Simulation summary

formula & space group & functional & refractive index n (λ → ∞) & optical permittivity ε$_{opt}$ & n(589 nm) & Δn (long-wavelength limit) & optical anisotropy Δn (589 nm) & direct-transition absorption onset at α = 1 × 10⁴ cm⁻¹ [eV] \\
\hline
RbAcVS$_{4}$ & P2$_{1}$/m, No. 11 & r2SCAN+rVV10 shifted to the HSE06 gap & 2.22 & 4.95 & 2.52 & 0.241 & 0.870 & 1.99 \\